{"formula": "NiAl (nickel monoaluminide)", "sg": "P2_13", "xc": "r2SCAN", "quadrupole coupling size (Al) [MHz]": 6.84, "highest NQR line (Al) [MHz]": 2.05}
{"formula": "LaRuGa", "sg": "Pnma", "xc": "r2SCAN", "quadrupole coupling size (Ru) [MHz]": 106, "highest NQR line (Ru) [MHz]": 31.0, "field gradient Vzz (Ga) [×10²¹ V/m²]": 5.33, "field gradient's asymmetry (Ga)": 0.74, "quadrupole coupling size (Ga) [MHz]": 22.1, "highest NQR line (Ga) [MHz]": 12.0}
{"formula": "ScMgRh4Al2", "sg": "P4/mmm", "xc": "r2SCAN", "quadrupole coupling size (Mg) [MHz]": 0.386, "highest NQR line (Mg) [MHz]": 0.116, "field gradient Vzz (Rh) [×10²¹ V/m²]": -1.95, "field gradient's asymmetry (Rh)": 0.48}
{"formula": "Hf4NiCuP2", "sg": "Pm", "xc": "r2SCAN", "quadrupole coupling size (Cu) [MHz]": 17.4, "highest NQR line (Cu) [MHz]": 9.80}
{"formula": "SrPt3As", "sg": "I4mm", "xc": "r2SCAN", "quadrupole coupling size (As) [MHz]": 36.6, "highest NQR line (As) [MHz]": 18.3}
{"formula": "BiCuGe2S6", "sg": "C2/c", "xc": "r2SCAN", "quadrupole coupling size (Cu) [MHz]": 27.7, "highest NQR line (Cu) [MHz]": 13.9, "field gradient Vzz (Ge) [×10²¹ V/m²]": -2.04, "field gradient's asymmetry (Ge)": 0.62, "quadrupole coupling size (Ge) [MHz]": 9.66, "highest NQR line (Ge) [MHz]": 1.56}
{"formula": "BaMg3Al", "sg": "P21/m", "xc": "r2SCAN", "quadrupole coupling size (Al) [MHz]": 3.06, "highest NQR line (Al) [MHz]": 0.836}
{"formula": "Ba3AsN", "sg": "Pnma", "xc": "r²SCAN+rVV10", "quadrupole coupling size (N) [MHz]": 0.215, "highest NQR line (N) [MHz]": 0.177}
{"formula": "MoNi3Pd3", "sg": "P6_3/m", "xc": "r2SCAN", "quadrupole coupling size (Ni) [MHz]": 10.0, "highest NQR line (Ni) [MHz]": 5.68, "field gradient Vzz (Pd) [×10²¹ V/m²]": 6.85, "field gradient's asymmetry (Pd)": 0.01, "quadrupole coupling size (Pd) [MHz]": 109, "highest NQR line (Pd) [MHz]": 32.8}
{"formula": "SmCo2B2", "sg": "I4/mmm", "xc": "r2SCAN", "quadrupole coupling size (B) [MHz]": 0.933, "highest NQR line (B) [MHz]": 0.467}
{"formula": "Hf2Co3Ru", "sg": "R-3m", "xc": "r2SCAN", "quadrupole coupling size (Ru) [MHz]": 86.1, "highest NQR line (Ru) [MHz]": 25.8, "field gradient Vzz (Co) [×10²¹ V/m²]": -5.45, "field gradient's asymmetry (Co)": 0.12, "quadrupole coupling size (Co) [MHz]": 55.3, "highest NQR line (Co) [MHz]": 11.8}
{"formula": "Cs3SrCu2(SCN)7", "sg": "I-42m", "xc": "r2SCAN", "quadrupole coupling size (Cu) [MHz]": 18.6, "highest NQR line (Cu) [MHz]": 9.35}
{"formula": "ZrTiIr2", "sg": "P4/mmm", "xc": "r2SCAN", "quadrupole coupling size (Ti) [MHz]": 5.82, "highest NQR line (Ti) [MHz]": 1.25}
{"formula": "NdNi2As2", "sg": "I4/mmm", "xc": "r2SCAN", "quadrupole coupling size (As) [MHz]": 116, "highest NQR line (As) [MHz]": 58.0}
{"formula": "MgZr2C", "sg": "R-3m", "xc": "r2SCAN", "quadrupole coupling size (Zr) [MHz]": 28.3, "highest NQR line (Zr) [MHz]": 8.50, "field gradient Vzz (C) [×10²¹ V/m²]": 0.14, "field gradient's asymmetry (C)": 0.00}
{"formula": "Cs2CeCu2Se4", "sg": "C2/m", "xc": "r²SCAN+rVV10", "quadrupole coupling size (Cu) [MHz]": 6.84, "highest NQR line (Cu) [MHz]": 3.61}